Calculations on KCaPu₂Br₈ in P2/m with r²SCAN+U yield a magnetization M of 0.9 μ_B/atom.
With r²SCAN-L, we obtain for Ba₂FePbO₆ in Fm3̄m (remark: not the ground state) a magnetization M of 0.3 μ_B/atom.
Calculations on Ti3CuGa2 in P4/mmm with r2SCAN yield a magnetization M of 0.0 μ_B/atom.
Calculations on TlAsO₂ in Pbcm with r2SCAN yield a magnetization M of 0.0 μ_B/atom.
With r2SCAN, we obtain for Ra₂LaHg₂Zn in P4/mmm a magnetization M of 0.0 μ_B/atom.
With r2SCAN, we obtain for Mn₄C in Pm3̄m a magnetization M of 1.1 μ_B/atom.
Calculations on Cs₃In₆Sb₂As₄ in Immm with r²SCAN+rVV10 yield a magnetization M of 0.0 μ_B/atom.
Calculations on Mg₂PtAu in Fm3̄m with r²SCAN+rVV10 yield a magnetization M of 0.0 μ_B/atom.